Nb₂CuCS₂ (P3m1), pressurized to 2.5 GPa / PBEsol+DMFT / Sommerfeld coefficient: 3.966 mJ/(mol K²)
Ti₅ZnGa₃ (P6₃/mcm) / DFT (r2SCAN) / E above hull: 15 meV per atom / cohesive energy per atom: 4.17 eV per atom / total DOS at the Fermi energy: 0.66 per eV per atom / bare electronic specific heat coefficient γ: 13.95 mJ/(mol K²) / ρ: 6.01 g/cm3
scheelite-type YVO₄ / DFT (r2SCAN) / lowest zone-center optical phonon frequency (negative if imaginary): 152.9 cm^-1 / average linear thermal expansion coefficient at 300 K: 6.295 ×10⁻⁶ K⁻¹ / Grüneisen parameter at 300 K: 1.125 / heat capacity at constant pressure (300 K): 111.06 J/(mol K) / entropy (298.15 K): 106.62 J/(mol K); vs lab value: YVO4 (I41/amd): linear thermal expansion coefficient = 7.3 10⁻⁶/K, heat capacity = 104 J/(mol K) (single crystal, 300 K)
YCo₃P₂ (Pmmn) / DFT (r2SCAN) / E above hull: 8 meV per atom / cohesive energy per atom: 5.06 eV per atom / total DOS at the Fermi energy: 0.45 per eV per atom / bare electronic specific heat coefficient γ: 6.36 mJ/(mol K²) / ρ: 7.00 g/cm3
Sr₂CuAg (R3m) / r²SCAN+rVV10 / E above hull: 48 meV per atom / cohesive energy per atom: 2.91 eV per atom / total DOS at the Fermi energy: 0.53 per eV per atom / bare electronic specific heat coefficient γ: 5.00 mJ/(mol K²) / ρ: 4.33 g/cm3
Nb₄Mo₃Pt (Pmmm) / PBEsol+DMFT / Sommerfeld coefficient: 13.208 mJ/(mol K²)
Gd₄PdCd (F-43m) / DFT (r2SCAN) / E above hull: 7 meV per atom / cohesive energy per atom: 3.96 eV per atom / total DOS at the Fermi energy: 0.77 per eV per atom / bare electronic specific heat coefficient γ: 10.92 mJ/(mol K²) / ρ: 8.50 g/cm3
Zr2NiP2 (P63/mmc), (11-20) surface, 3.7 Å film / PBEsol+DMFT / Sommerfeld coefficient: 8.750 mJ/(mol K²)